Hf2CuAu(100) surface (space group P4mm, No. 99), half a plane of HfCu termination above HfAu; r2SCAN; E_surf: 2.17 J m-2